B2PSb (No. 122) | DFT (PBEsol) | min. optical phonon freq. at Γ (imag. as negative) 155.0 cm⁻¹ | average linear thermal expansion coefficient at room temperature 3.612 ×10⁻⁶ K⁻¹ | overall Grueneisen parameter (T = 300 K) 0.754 | heat capacity Cp at room temperature 67.40 J/(mol K) | S at 298.15 K 61.84 J/(mol K)
ZrRu2Ge (P4/mmm) | PET-OMAD-S (machine-learned potential) | min. optical phonon freq. at Γ (imag. as negative) 118.2 cm⁻¹ | average linear thermal expansion coefficient at room temperature 8.194 ×10⁻⁶ K⁻¹ | linear thermal expansivity normal to the c-axis at room temperature 5.923 ×10⁻⁶ K⁻¹ | linear thermal expansion coefficient parallel to the c axis at room temperature 12.74 ×10⁻⁶ K⁻¹ | overall Grueneisen parameter (T = 300 K) 1.977 | heat capacity Cp at room temperature 94.88 J/(mol K)
Ti6PdSn (No. 200) | r2SCAN meta-GGA | min. optical phonon freq. at Γ (imag. as negative) 122.1 cm⁻¹ | average linear thermal expansion coefficient at room temperature 9.803 ×10⁻⁶ K⁻¹ | overall Grueneisen parameter (T = 300 K) 1.646 | heat capacity Cp at room temperature 194.72 J/(mol K) | S at 298.15 K 248.80 J/(mol K)
TiAu2Al (No. 225) | DFT (PBEsol) | min. optical phonon freq. at Γ (imag. as negative) 82.22 cm⁻¹ | average linear thermal expansion coefficient at room temperature 13.63 ×10⁻⁶ K⁻¹ | overall Grueneisen parameter (T = 300 K) 2.598 | heat capacity Cp at room temperature 99.64 J/(mol K) | S at 298.15 K 174.36 J/(mol K)
NiSbAs (No. 14) | DFT (PBEsol) | min. optical phonon freq. at Γ (imag. as negative) 55.60 cm⁻¹ | average linear thermal expansion coefficient at room temperature 9.476 ×10⁻⁶ K⁻¹ | overall Grueneisen parameter (T = 300 K) 1.491 | heat capacity Cp at room temperature 72.18 J/(mol K) | S at 298.15 K 99.51 J/(mol K)
GeSSe (I212121) | r2SCAN meta-GGA | min. optical phonon freq. at Γ (imag. as negative) 57.79 cm⁻¹ | average linear thermal expansion coefficient at room temperature 12.04 ×10⁻⁶ K⁻¹ | overall Grueneisen parameter (T = 300 K) 0.511 | heat capacity Cp at room temperature 68.46 J/(mol K) | S at 298.15 K 99.33 J/(mol K)
BeCdSSe (No. 25) | DFT (PBEsol) | min. optical phonon freq. at Γ (imag. as negative) 83.48 cm⁻¹ | mean electronic dielectric constant ε∞ 6.517 | average linear thermal expansion coefficient at room temperature 6.578 ×10⁻⁶ K⁻¹ | overall Grueneisen parameter (T = 300 K) 0.772 | heat capacity Cp at room temperature 87.52 J/(mol K) | S at 298.15 K 117.08 J/(mol K)
Sc5InN6 (No. 47) | r2SCAN meta-GGA | min. optical phonon freq. at Γ (imag. as negative) 112.9 cm⁻¹ | average linear thermal expansion coefficient at room temperature 7.942 ×10⁻⁶ K⁻¹ | overall Grueneisen parameter (T = 300 K) 1.810 | heat capacity Cp at room temperature 233.8 J/(mol K) | S at 298.15 K 203.6 J/(mol K)
GaAl2As3 (No. 21) | DFT (PBEsol) | min. optical phonon freq. at Γ (imag. as negative) 76.36 cm⁻¹ | average linear thermal expansion coefficient at room temperature 4.571 ×10⁻⁶ K⁻¹ | overall Grueneisen parameter (T = 300 K) 0.599 | heat capacity Cp at room temperature 135.12 J/(mol K) | S at 298.15 K 176.58 J/(mol K)
Sc2Se2Te (No. 71) | PET-OMAD-S (machine-learned potential) | min. optical phonon freq. at Γ (imag. as negative) 45.07 cm⁻¹ | average linear thermal expansion coefficient at room temperature 12.79 ×10⁻⁶ K⁻¹ | overall Grueneisen parameter (T = 300 K) 0.994 | heat capacity Cp at room temperature 120.05 J/(mol K) | S at 298.15 K 188.85 J/(mol K)
Sc2GaN3 (P-3m1) | PET-OMAD-S (machine-learned potential) | min. optical phonon freq. at Γ (imag. as negative) 117.1 cm⁻¹ | average linear thermal expansion coefficient at room temperature 9.973 ×10⁻⁶ K⁻¹ | linear thermal expansivity normal to the c-axis at room temperature 11.56 ×10⁻⁶ K⁻¹ | linear thermal expansion coefficient parallel to the c axis at room temperature 6.794 ×10⁻⁶ K⁻¹ | overall Grueneisen parameter (T = 300 K) 2.034 | heat capacity Cp at room temperature 117.84 J/(mol K)
Ti2NbAl5 (No. 139) | PET-OMAD-S (machine-learned potential) | min. optical phonon freq. at Γ (imag. as negative) 153.9 cm⁻¹ | average linear thermal expansion coefficient at room temperature 11.72 ×10⁻⁶ K⁻¹ | overall Grueneisen parameter (T = 300 K) 1.681 | heat capacity Cp at room temperature 180.56 J/(mol K) | S at 298.15 K 191.68 J/(mol K)